Computed values

We ran r²SCAN with HSE06 band edges on a missing oxygen atom in AgSnO(AsO4) in C2/c, #15 (site 8f at 0.1 0.21 0.62, in equilibrium with the phases into which the crystal would decompose) (remark: further charges may be stable) and found that its E_form (E_F at midgap) is 1.45 eV. When TiV2Mo5 in I4/mmm is calculated with r²SCAN, the optical reflectivity R at 450 nm is 58 %, the optical reflectivity R at 550 nm is 60 %, the optical reflectivity R at 633 nm is 62 % and the optical reflectivity R at 650 nm is 62 %. When Na4ZnAs2 in R-3m, #166 (-0.8% biaxial strain in the (0001) plane) is calculated with PET-MAD-S 1.6 (machine-learned potential), the volume per atom is 26.1 Å^3/atom. We ran r²SCAN with HSE06 band edges on a hydrogen interstitial in calcite-type indium orthoborate (in the growth that favours it most) and found that its E_form (E_F at midgap) is 0.72 eV. When hexagonal tungsten silicide in P6222, #180 (+2% biaxial strain in the (10-10) plane, other dimensions held) is calculated with B3PW91, the calculated band gap E_g is 0.82 eV. In experiments on WSi2 (hexagonal, P6222), the band gap is 0.4 eV (film, thermal gap from intrinsic region above 800 K, metastable phase, sheet resistivity vs temperature). When the random-alloy phase of Sc0.25Cr0.75N in Fm-3m, #225 is calculated with HSE06, the calculated band gap E_g is 1.53 eV. When TeAt in C2/m, #12 is calculated with r²SCAN+rVV10, the volume per atom is 40.5 Å^3/atom. When Al7C in P-1, #2 is calculated with r²SCAN, the heat of formation is 0.01 eV atom⁻¹. When RbMnScF6 in P312 is calculated with r²SCAN+U, the heat of formation is -3.56 eV atom⁻¹. We ran r²SCAN on LaTi2Rh2 in I4/mmm, #139 and found that its shear modulus G is 26.4 GPa, its Young's modulus is 73.8 GPa, its lateral contraction ratio ν is 0.39, its mass density is 7.34 g/cc, its modulus of hydrostatic compression is 116 GPa and its elastic anisotropy index Aᵁ is 0.18. We ran HLE17 on Hf2Pt2S3Se5 in P3m1 and found that its m_e* is 0.66 m₀. When Pb(111) with a hexagonal YSi2(11-20) overlayer is calculated with r²SCAN+rVV10, the ideal work of separation (W_sep) is 0.90 J/m^2, the shortest nearest-neighbor distance across the interface is 2.87 Å and the contact potential difference (CPD) is 0.11 eV. We ran r²SCAN+U on Ca2CoTe4O10Cl2 in P-1, #2 and found that its size of the spin moment per cobalt atom with spin-orbit interaction included is 2.57 μ_B. When CsCeAgSe3 in P21/m, #11 is calculated with r²SCAN+rVV10, the calculated min. direct gap is 0.44 eV. We ran LDA on GaBr2I in C2/m, #12 (at 1 GPa) and found that its softest optical mode frequency at q = 0 (negative if unstable) is 20.12 1/cm. We ran r²SCAN+U on AgNi2AuO4 in P-6m2, #187 and found that its real part ε_1 of the complex permittivity for 633 nm light is 2.2 and its imaginary permittivity ε″ at 633 nm is 4.8.